{"compound": "In3HoDy2Te6", "space_group": "C2/m, no. 12", "method": "r2SCAN+rVV10", "formation enthalpy [eV per atom]": -1.13}
{"compound": "CdSrSi", "space_group": "P6_3/mmc, no. 194", "method": "SCAN", "formation enthalpy [eV per atom]": -0.43}
{"compound": "LaYGa2Zn2", "space_group": "P-3m1", "method": "hybrid DFT (HSE06)", "remark": "doubtful: it includes the strain energy of another functional's geometry", "formation enthalpy [eV per atom]": -0.64}
{"compound": "MgCu2-type Pd2Ba", "method": "DFT (r2SCAN)", "formation enthalpy [eV per atom]": -0.65}
{"compound": "ZnAgPS2O2", "space_group": "C2, no. 5", "method": "MACE-MPA-0 (machine-learned potential)", "formation enthalpy [eV per atom]": -1.06}
{"compound": "Sn3IrY", "space_group": "I4mm, no. 107", "method": "DFT (r2SCAN)", "formation enthalpy [eV per atom]": -0.40}
{"compound": "Bi3Cu4Ni4Sb", "space_group": "Fm-3m, no. 225", "method": "DFT (r2SCAN)", "formation enthalpy [eV per atom]": 0.03}
{"compound": "Al2GaNiAu2Ti3", "space_group": "Amm2, no. 38", "method": "BLYP", "remark": "doubtful: it includes the strain energy of another functional's geometry", "formation enthalpy [eV per atom]": -0.46}